monoclinic Cu$_{2}$GeSe$_{3}$(010)/orthorhombic MoO$_{3}$(100) interface by r2SCAN+rVV10 with HSE06 band edges -> valence band discontinuity ΔE$_{v}$ (positive if higher in Cu$_{2}$GeSe$_{3}$) 2.59 eV, conduction band discontinuity ΔE$_{c}$ (positive if higher in Cu$_{2}$GeSe$_{3}$) -0.13 eV